First-principles data

Within r2SCAN meta-GGA, ZrTaC<sub>2</sub> (P-6m2) (constrained to the ZrWC<sub>2</sub> lattice) is found to have a basal-plane ρλ of 11.18 10⁻¹⁶ Ω m² and a ρλ along the c-axis of 7.431 10⁻¹⁶ Ω m².

Within GGA-PBEsol, L12 MgAg<sub>3</sub> (Pm-3m) (ε<sub>biax</sub> = -1.6% in the (001) plane) is found to have a basal-plane ρλ of 8.624 10⁻¹⁶ Ω m², a ρλ along the c-axis of 8.124 10⁻¹⁶ Ω m² and an average in-plane stress (tensile positive) of -1.152 GPa.